Computed values

PET-OMAD-S (machine-learned potential) gives Sn3Ge3Pb2 in R3m a unit cell volume (hexagonal axes) of 759.6 Å³ and a number of formula units Z of 3.
r2SCAN gives Ag2HgSiSe4 in I-4, #82 a unit cell volume of 414.4 Å³, a number of formula units Z of 2 and a volume per atom of 25.90 Å³.
LDA predicts that PdIn in R-3m has a unit cell volume (hexagonal axes, 6 atoms) of 99.43 Å³.
r2SCAN+D3(BJ) gives InSb3STeSe4 in Cm a unit cell volume of 556.1 Å³ and a number of atoms in the cell of 20.
PBEsol predicts that LiLaW2Se8 in I-4, #82 has a unit cell volume (Z = 2) of 632.1 Å³ and a volume per atom of 26.34 Å³.
HSE06 gives V3Ag2 in Fmmm, #69 a unit cell volume of 300.4 Å³ and a number of formula units Z of 4.
PBE predicts that ZrSb in Fm-3m, #225 has a unit cell volume (8 atoms) of 200.2 Å³.
r2SCAN+rVV10 predicts that PbC6ClF in P1, #1 has a unit cell volume of 253.1 Å³, a number of atoms in the cell of 18 and a volume per atom of 14.06 Å³.
PBEsol predicts that Hf2GaC in R-3m, #166 has a unit cell volume (hexagonal axes, Z = 3) of 190.0 Å³ and a volume per atom of 15.83 Å³.
PBEsol predicts that Hf5Te in C2/m, #12 has a unit cell volume of 257.7 Å³, a number of formula units Z of 2 and a volume per atom of 21.47 Å³.
TM gives HfZrSbP in P-6m2 a unit cell volume (8 atoms) of 163.1 Å³.
HSE06 gives Gd2Ni2In in P4/mbm, #127 a unit cell volume of 204.2 Å³ and a number of atoms in the cell of 10.
PBEsol predicts that AuInS2 in P42/m, #84 (remark: doubtful: it relaxed to a cell whose proportions differ from the given one's by over 8%) has a unit cell volume of 230.7 Å³ and a number of formula units Z of 2.
optPBE-vdW predicts that ZrNbW2N2 in Amm2, #38 has a unit cell volume (12 atoms) of 165.7 Å³.
PBEsol gives Li4Zn3 in P6/mmm a unit cell volume of 108.4 Å³ and a number of formula units Z of 1.
r2SCAN gives InMoO3 in P-1, #2 a unit cell volume of 121.5 Å³ and a number of formula units Z of 2.
HSE06 gives Li2CuAlSb2 in P-4m2 a unit cell volume of 120.3 Å³, a number of formula units Z of 1 and a volume per atom of 20.05 Å³.
CHGNet 0.3.0 (machine-learned potential) gives Mg4Se3S in Pm-3m, #221 a unit cell volume of 160.1 Å³ and a number of atoms in the cell of 8.
r2SCAN gives MgRh5Al4 in P4/mmm, #123 a unit cell volume (10 atoms) of 134.7 Å³.
PBE gives Ag3Sn4 in Amm2 a unit cell volume of 330.8 Å³ and a number of atoms in the cell of 14.
r2SCAN gives Nb8MnReMo2 in C2/m, #12 a unit cell volume (Z = 2) of 399.8 Å³.
r2SCAN gives ZnIrTeO6 in P-31c a unit cell volume of 203.4 Å³ and a number of formula units Z of 2.
r2SCAN predicts that Hf3Ru4Sb in R-3m, #166 has a unit cell volume (hexagonal axes, 24 atoms) of 399.3 Å³.
r2SCAN+rVV10 gives Al(PF6)3 in R32, #155 a unit cell volume (hexagonal axes, 66 atoms) of 774.8 Å³.
r2SCAN predicts that Pt2Cu3Au3 in P2/m, #10 has a unit cell volume of 119.7 Å³ and a number of formula units Z of 1.
MACE-MPA-0 (machine-learned potential) gives CrRh in P4/mmm, #123 a unit cell volume of 26.56 Å³ and a number of atoms in the cell of 2.
OFR2 gives BaCdCu2P2 in P-3m1, #164 a unit cell volume (Z = 1) of 114.1 Å³.
r2SCAN gives LaYbSe2S in Cmc21, #36 a unit cell volume of 517.2 Å³ and a number of formula units Z of 4.
r2SCAN gives LaIrIn5 in P4/mmm, #123 a unit cell volume of 169.5 Å³, a number of atoms in the cell of 7 and a volume per atom of 24.22 Å³.
HSEsol gives BaPd2Si2 in P4/nmm, #129 a unit cell volume (Z = 2) of 197.9 Å³.
r2SCAN predicts that Hf3Co4Ge2Si2 in Immm, #71 has a unit cell volume (22 atoms) of 310.2 Å³.
MACE-MPA-0 (machine-learned potential) predicts that RbLiZnO2 in C2/m, #12 has a unit cell volume of 289.0 Å³ and a number of atoms in the cell of 20.